First-principles data

YInN2 in Pmma / r2SCAN / calculated least direct gap: 0.83 eV
Fr2NbAtBr5 in I4mm / HSE06 / calculated least direct gap: 1.16 eV
ScNiF6 in R-3 / PBEsol (remark: doubtful) / lowest optical phonon at the zone centre (negative if imaginary): 65.56 cm⁻¹
Y6Zn23 in Fm-3m / r2SCAN / volume: 17.1 Å³/atom
La2CoGaSb in P4/mmm / MACE-MPA-0 (machine-learned potential) (remark: without LO-TO splitting) / highest zone-center phonon: 296 cm-1
Mo3B2 in P4/mbm, Mo 3d core level, reference: molybdenum, in space group 229 / r2SCAN / binding energy from the Fermi level: 227.99 eV / binding energy shift: 0.09 eV / initial state part of the shift: 0.20 eV / screening part of the shift: -0.11 eV
Cs2MnSn3O8 in R3m / HSE06 / sizes of the largest moments within atomic spheres (Mn): 4.21 μB
M-type GdTaO4 in C2/c, (010) surface, ending in 2 O over Gd / r2SCAN / surface energy: 0.79 J/m2
Ba6MoWO12 in R-3 / PET-OMat-S (machine-learned potential) / volume: 19.2 Å³/atom
Hf3Ni4Sb2As2 in I-42m / r2SCAN / isochoric specific heat at 298 K: 0.222 J/(g K)
AgBiS2 in R-3m / HSE06 + spin-orbit coupling / undoped Seebeck coefficient (a, 600 K): -6 μV/K / undoped Seebeck coefficient (a, 900 K): 49 μV/K / undoped Seebeck coefficient (c, 600 K): 807 μV/K / undoped Seebeck coefficient (c, 900 K): 616 μV/K
CoNi8Ir2 in C2/m / r2SCAN / mean Bader basin volume (Co): 10.6 Å³ / mean Bader basin volume (Ni): 10.4 Å³ / mean Bader basin volume (Ir): 15.5 Å³